Simulation summary

crystal & space group & case & theory & result \\
\hline
ZrSn2Se6 & #164 & lattice fixed to that of ZrPt2Se6 & HSE06+D3(BJ) & lowest zone-center optical phonon frequency (negative if imaginary) 47.82 cm⁻¹ \\
Ga3AlAs2Sb2 & #160 & - & r²SCAN & lowest zone-center optical phonon frequency (negative if imaginary) 42.17 cm⁻¹ \\
SrHfAu2 & #123 & - & HSE & lowest zone-center optical phonon frequency (negative if imaginary) 66.33 cm⁻¹ \\
Cu4Ni2Sn3Sb3 & #155 & +3% (11-20) biaxial strain & PET-OMat-S (machine-learned potential) & lowest zone-center optical phonon frequency (negative if imaginary) 63.75 cm⁻¹ \\
1T-niobium diselenide & #164 & under +1.8% shear between [11-20] and [0001] & vdW-DF-C09 & lowest zone-center optical phonon frequency (negative if imaginary) 146.5 cm⁻¹ \\
Sr2AlAsO6 & #225 & - & r²SCAN & lowest zone-center optical phonon frequency (negative if imaginary) 131.9 cm⁻¹; average ε∞ 3.790; isotropically averaged refractive index n(λ → ∞) 1.947; birefringence (ne − no) 0.000 \\
carbon dioxide (CO2) & #136 & under an applied pressure of 4 GPa & r2SCAN+D3(BJ) & lowest zone-center optical phonon frequency (negative if imaginary) 146.1 cm⁻¹ \\
Al4P3Sb & R3m & +2.4% uniaxial strain along [0001] & GGA-PBEsol & lowest zone-center optical phonon frequency (negative if imaginary) 53.59 cm⁻¹; orientation-averaged phonon thermal conductivity at 300 K 22.86 W/m·K; basal-plane (⊥ c) lattice thermal conductivity at T = 300 K 29.82 W/m·K; Tr(κL)/3 at 300 K with zero isotopic mass variance 23.04 W/m·K \\
GeBiTe3 & R-3 & +4.5% uniaxial strain along [1-100], other dimensions held & r2SCAN+D3(BJ) & lowest zone-center optical phonon frequency (negative if imaginary) 30.42 cm⁻¹ \\
Hf8Rh2AgAu & #139 & -1% (110) biaxial strain & r²SCAN & lowest zone-center optical phonon frequency (negative if imaginary) 56.74 cm⁻¹ \\
La2Co2PbSi & #99 & lattice fixed to that of La2Co2GeSi & r²SCAN & lowest zone-center optical phonon frequency (negative if imaginary) 80.53 cm⁻¹ \\
GaAl3P2As2 & #25 & - & GGA-PBEsol & lowest zone-center optical phonon frequency (negative if imaginary) 77.12 cm⁻¹; orientation-averaged phonon thermal conductivity at 300 K 32.31 W/m·K; Tr(κL)/3 at 300 K with zero isotopic mass variance 32.62 W/m·K \\